According to PBEsol+DMFT at 600 K with J = 0.3 eV, orthorhombic yttrium nickelate (j: 0.3, double counting: following, bands: pbesol, kelvin: 600) has a magnetic-ion character at the poorer band edge in DMFT, set to 0 if gapless or if a wide band determines the gap of 0.00 %. According to PBEsol+DMFT at 600 K with a fixed double counting, Co3Mn2Si (space group P63/mmc, #194) (double counting: fixed, bands: pbesol, kelvin: 600) has a magnetic-ion character at the poorer band edge in DMFT, set to 0 if gapless or if a wide band determines the gap of 0.00 %. At the PBEsol+DMFT at 600 K with a fixed double counting level, AlMn2N (space group P63/mmc, #194) (double counting: fixed, bands: pbesol, kelvin: 600) shows a magnetic-ion character at the poorer band edge in DMFT, set to 0 if gapless or if a wide band determines the gap of 0.00 %. According to PBEsol+DMFT at 600 K with a fixed double counting, CoCuSe2 (space group P-42m, #111) (double counting: fixed, bands: pbesol, kelvin: 600) has a magnetic-ion character at the poorer band edge in DMFT, set to 0 if gapless or if a wide band determines the gap of 0.00 %. According to PBEsol+DMFT at 600 K with a fixed double counting, Ir3Sn7 (space group Im-3m) has a magnetic-ion character at the poorer band edge in DMFT, set to 0 if gapless or if a wide band determines the gap of 0.00 %. According to PBEsol+DMFT at 600 K with a fixed double counting, AlFe2NbC2 (space group P63/mmc, #194) (double counting: fixed, bands: pbesol, kelvin: 600) has a magnetic-ion character at the poorer band edge in DMFT, set to 0 if gapless or if a wide band determines the gap of 0.00 %. According to PBEsol+DMFT at 600 K with a fixed double counting, OsTcSb4 (space group P2/m, #10) (double counting: fixed, kelvin: 600) has a magnetic-ion character at the poorer band edge in DMFT, set to 0 if gapless or if a wide band determines the gap of 0.00 %. At the r2SCAN+DMFT at 600 K level, TcMoBa2O6 (space group I4/mmm, #139) (double counting: following, bands: r2scan, kelvin: 600) shows a magnetic-ion character at the poorer band edge in DMFT, set to 0 if gapless or if a wide band determines the gap of 0.00 %. At the r2SCAN+DMFT at 600 K with a fixed double counting level, ZnPd2Ni (space group I4/mmm, #139) shows a magnetic-ion character at the poorer band edge in DMFT, set to 0 if gapless or if a wide band determines the gap of 0.00 %. At the r2SCAN+DMFT at 600 K with a fixed double counting level, GaFeMn (space group P63/mmc, #194) (double counting: fixed, kelvin: 600) shows a magnetic-ion character at the poorer band edge in DMFT, set to 0 if gapless or if a wide band determines the gap of 0.00 %. At the r2SCAN+DMFT at 600 K level, Ru3Bi3O11 (space group Pn-3, #201) shows a magnetic-ion character at the poorer band edge in DMFT, set to 0 if gapless or if a wide band determines the gap of 0.00 %. At the r2SCAN+DMFT at 600 K with a fixed double counting level, BeMn3Nb3Si2 (space group P-62m, #189) (double counting: fixed, bands: r2scan, kelvin: 600) shows a magnetic-ion character at the poorer band edge in DMFT, set to 0 if gapless or if a wide band determines the gap of 0.00 %.